According to r²SCAN, Cr4AgCdSe8 in F-43m has an electronic density of states near the Fermi level (within about 0.4 eV) of 0.303 states/eV per atom, an electron spin polarization in an energy window around E<sub>F</sub> of 47.31 %, an arithmetic mean of the Voigt and Reuss shear moduli of 18.39 GPa, a modulus of elasticity (Hill average) of 50.83 GPa, a C11 of 91.76 GPa and a C12 of 62.02 GPa.

At the HSEsol level, NbRh3 in Pm-3m shows an electronic density of states near the Fermi level (within about 0.4 eV) of 0.385 states/eV per atom.

At the HSE06 level, ordered Hf<sub>2</sub>Te<sub>0.5</sub>S<sub>0.5</sub> in P-6m2 (P-6m2 configuration, 50% heteroatomic pairs) shows an electronic density of states near the Fermi level (within about 0.4 eV) of 0.334 states/eV per atom.

According to TM, a N<sub>C</sub> center (next to 3 Hf and 3 W) in WNb<sub>2</sub>Hf<sub>2</sub>C<sub>5</sub> in R3m (on 1 of 20 sublattice sites) has an electronic density of states near the Fermi level (within about 0.4 eV) of 0.283 states/eV per atom.

At the r²SCAN level, ZnPt<sub>3</sub>Mn<sub>2</sub> in P-3m1 (in the Mn<sub>2</sub>Co<sub>3</sub>Zn lattice) shows an electronic density of states near the Fermi level (within about 0.4 eV) of 0.432 states/eV per atom, an electron spin polarization in an energy window around E<sub>F</sub> of -33.95 % and a maximum site-projected spin moment of 3.826 Bohr magnetons.

At the HISS level, a Sn<sub>In</sub> center (next to 1 N) in ordered In<sub>1.5</sub>Al<sub>0.5</sub>NAs in Cm (on 1 of 12 sublattice sites) shows an electronic density of states near the Fermi level (within about 0.4 eV) of 0.060 states/eV per atom.

At the N12 level, W<sub>2</sub>TaB<sub>6</sub> in R-3m shows an electronic density of states near the Fermi level (within about 0.4 eV) of 0.361 states/eV per atom and a maximum zone-centre vibrational frequency of the computational cell of 851.1 1/cm.

At the AM05 level, Pt<sub>4</sub>RuFe in Cmmm shows an electronic density of states near the Fermi level (within about 0.4 eV) of 1.000 states/eV per atom, an electron spin polarization in an energy window around E<sub>F</sub> of 4.35 % and a maximum site-projected spin moment of 2.933 Bohr magnetons.

According to HSE12s, a neutral Sc vacancy (13-fold site) in Sc3Ru2Au in P4/mmm (24-atom cell) has an electronic density of states near the Fermi level (within about 0.4 eV) of 0.381 states/eV per atom.

At the HSE06 level, Sc6CuAuAl4 in I4/mmm shows an electronic density of states near the Fermi level (within about 0.4 eV) of 0.425 states/eV per atom, an arithmetic mean of the Voigt and Reuss shear moduli of 49.60 GPa, a modulus of elasticity (Hill average) of 125.0 GPa, a maximum zone-centre vibrational frequency of the computational cell of 336.1 1/cm, a Hill-averaged Poisson ratio of 0.261 and an isotropic aggregate V<sub>P</sub> of 5.747 km/s.

According to HSE06, a neutral Ba vacancy (site 2 of 2) in Ba6PdAu2Ag in R3 (30-atom cell) has an electronic density of states near the Fermi level (within about 0.4 eV) of 0.588 states/eV per atom.

At the r2SCAN-L level, MoNbS<sub>4</sub> in R-3m (1/1 superlattice) shows an electronic density of states near the Fermi level (within about 0.4 eV) of 0.500 states/eV per atom.

According to PBEsol, In<sub>2</sub>Pd<sub>5</sub> in Cccm has an electronic density of states near the Fermi level (within about 0.4 eV) of 0.395 states/eV per atom.

According to HSE06, Pb<sub>3</sub>Ir<sub>2</sub> in P-3m1 (remark: doubtful: it relaxed to a cell whose proportions differ from the given one's by over 8%) has an electronic density of states near the Fermi level (within about 0.4 eV) of 0.354 states/eV per atom.

At the SCAN level, perovskite AlTi<sub>3</sub>C shows an electronic density of states near the Fermi level (within about 0.4 eV) of 0.638 states/eV per atom.

According to PBEsol, La substituting for Sc (site 2 of 5) in Mg3Sc12Zr in P4/mmm (1 in 24) has an electronic density of states near the Fermi level (within about 0.4 eV) of 1.578 states/eV per atom.

At the r²SCAN level, La<sub>2</sub>CuO<sub>4</sub> (lanthanum cuprate) in Cmce (+3% equibiaxial strain in (001), other strain components zero) shows an electronic density of states near the Fermi level (within about 0.4 eV) of 0.143 states/eV per atom, a total energy per atom referenced to zero strain of 22.66 meV/atom and an average in-plane stress (σ<sub>xx</sub> + σ<sub>yy</sub>)/2 (tensile > 0) of 8.573 GPa.

According to LDA, a Ge<sub>C</sub> center (site 7 of 7) in TaSi<sub>6</sub>C<sub>7</sub> in R3m (Ge doping level: 3.57%) has an electronic density of states near the Fermi level (within about 0.4 eV) of 0.178 states/eV per atom.

At the SOGGA11 level, Ag12NiIn3 in P4/mmm (+1.2% uniaxial strain along [001]) shows an electronic density of states near the Fermi level (within about 0.4 eV) of 0.379 states/eV per atom.

At the SOGGA11 level, SnSc<sub>4</sub>C<sub>2</sub>Sb in P-6m2 shows an electronic density of states near the Fermi level (within about 0.4 eV) of 0.341 states/eV per atom.

According to HSE06, Bi<sub>3</sub>La<sub>4</sub>Te in I4/mmm has an electronic density of states near the Fermi level (within about 0.4 eV) of 0.273 states/eV per atom.

At the HSE06 level, Al<sub>3</sub>GaW<sub>3</sub>Ge<sub>2</sub> in C2 shows an electronic density of states near the Fermi level (within about 0.4 eV) of 0.253 states/eV per atom.

According to OFR2, PtNi<sub>3</sub>Rh<sub>4</sub>Ge<sub>4</sub> in P-43m (under 9 GPa pressure) has an electronic density of states near the Fermi level (within about 0.4 eV) of 0.434 states/eV per atom.

At the mBEEF level, a Bi<sub>V</sub> center in CV<sub>2</sub> in P-3m1 (Bi doping level: 8.33%) shows an electronic density of states near the Fermi level (within about 0.4 eV) of 0.526 states/eV per atom.